formula & space group & system & functional & DFT-RPBE adsorption energy E$_{ad}$ of molecularly adsorbed N$_2$ [eV] \\
\hline
tantalum technetium boride (Ta2TcB2) & Pnnm & (221)-oriented surface & RPBE & -1.18 \\